DFT results

At the r2SCAN+rVV10 level, tetragonal NbCs₂I₄Br₂ [I4/mmm, no. 139] shows an occupation n_5p per Cs atom of 6.0, a centre of gravity of the occupied Cs 5p states with respect to the top of the valence band of -8.09 eV, an occupation n_4d per Nb atom of 3.8, an occupation n_5p per I atom of 5.4, a centre of gravity of the occupied I 5p states with respect to the top of the valence band of -2.13 eV and an occupation n_4p per Br atom of 5.3.